We ran r²SCAN on orthorhombic Ba4GdSbO8 (Cmmm, No. 65) and found that its total spin moment is 7.0 μB/formula unit. When orthorhombic Sr7In3O2 (Cmmm, No. 65) is calculated with r²SCAN (remark: the magnetic order is undecided), the total magnetic moment is 0.29 μB per formula unit. We ran r²SCAN on tetragonal Y4Ni3RuSi4 (P-4m2, No. 115) and found that its net magnetic moment is 1.20 μB per formula unit. We ran r²SCAN on tetragonal TiNbO4 (I-4m2, No. 119) and found that its total spin moment is 0.76 μB per formula unit. When monoclinic La3Mg4Sb5O21 (C2, No. 5) is calculated with r²SCAN, the magnetic moment is 0.00 μB per formula unit. We ran r2SCAN+rVV10 on LiBiSe2 (P-3m1) and found that its total magnetic moment is 0.00 μB/formula unit. We ran r²SCAN on pyrite-type MgTe2 and found that its magnetic moment is 0.00 μB per formula unit. We ran r2SCAN+U on LiMoO2 (Pmmn) and found that its magnetic moment is 0.00 μB/formula unit. We ran r²SCAN on monoclinic Cu2SnSe2S (Cc, No. 9) and found that its magnetic moment is 0.00 μB per formula unit. We ran r2SCAN+rVV10 on Li2MgO2 (P-3m1) and found that its magnetic moment is 0.00 μB per formula unit. When tetragonal Y2FeAu (P4/mmm, No. 123) is calculated with LDA+SOC (remark: doubtful), the total spin moment per formula unit is 0.01 μB. When tetragonal Sr2CoO2Cl2 (I4/mmm, No. 139) is calculated with r2SCAN+U+rVV10, the magnetic moment per formula unit is 0.00 μB. We ran r²SCAN on cubic Nb3In (Fm-3m, No. 225) and found that its magnetic moment is 0.00 μB per formula unit. We ran PBE on tetragonal LaPd5Al2 (I4/mmm, No. 139) and found that its magnetic moment is 0.00 μB per formula unit. We ran PBEsol on trigonal PtNi2Cu (P3m1, No. 156) (remark: another spin order may be lower) and found that its total magnetic moment is 1.33 μB per formula unit. When cubic CrIrCoSn (F-43m, No. 216) is calculated with r²SCAN (remark: another spin order may be lower), the net moment per formula unit is 4.03 μB.